Computed values

r2SCAN+U predicts that ludwigite-type Ni5SnO4(BO3)2 (Pnma) has a constant-volume specific heat (Cv, 298 K) of 0.524 J/g·K.

r²SCAN gives hexagonal Ni3RuIr3 (P6_3/m) an electric field gradient Vzz at Ru of -1.64 ×10²¹ V/m² and an asymmetry parameter of the electric field gradient at Ru of 0.00.

BEEF-vdW against the same mixture relaxed again predicts that orthorhombic YRhZnSi (Cmcm) (compare: mixture) has a BEEF-vdW decomposition energy ΔEd (compound minus competing-phase mixture) of 20 meV atom⁻¹.

r²SCAN predicts that tetragonal Cu9GaAl2 (P4/mmm) has a real part of the dielectric function at 633 nm of -8.4 and an imaginary part of the dielectric function at 633 nm of 4.7.

GGA-PBEsol predicts that orthorhombic Au4SnGeSb2 (Imma) (Imma ordered phase, 46% dissimilar pairs) has a ΔHf of 0.0 eV atom⁻¹.

HSE06 with spin-orbit coupling predicts that rhombohedral LiGeF3 (R3m) has an Eg,dir − Eg (HSE06+SOC) of 0.32 eV and a HSE06 band gap reduction due to spin-orbit coupling of 0.00 eV.

r²SCAN predicts that monoclinic Sr8In2Sn (C2/m) has an elastic stiffness constant C46 of 0.2 GPa.

r²SCAN predicts that triclinic ZnP (P-1) has a total solar absorptance of an opaque surface of 64 %, a daylight transmittance of a 10 nm film of 41 %, a hyperbolic window width of 0.00 eV and an average interband contribution to Im(ε) in the 800–2500 nm range of 2.8.